| formula | space group | system | theory | ZT at optimal n-type doping (T = 300 K, calculated κL) |
|---|---|---|---|---|
| BeZnSn2As4 | I-4 | temperature: 300 | derived from AMSET without the carriers' screening of phonons (r2SCAN's bands fitted to HSE06's, with spin-orbit coupling), and from the phonons' Boltzmann equation (r2SCAN) | 0.0312 |